According to r2SCAN, amorphous Fe63B14Co13Hf10 (remark: a learned potential made the glass; this method failed its lab check) has a vibrational thermal conductivity at 300 K of 0.69 W/(m K).
According to r2SCAN, glassy Co<sub>70</sub>Hf<sub>15</sub>Si<sub>15</sub> (remark: a learned potential made the glass; this method failed its lab check) has a vibrational thermal conductivity at 300 K of 0.63 W/(m K).
At the r2SCAN level, glassy Co<sub>55</sub>Fe<sub>22</sub>Ga<sub>8</sub>B<sub>15</sub> (remark: a learned potential made the glass; this method failed its lab check) shows a vibrational thermal conductivity at 300 K of 0.94 W/(m K).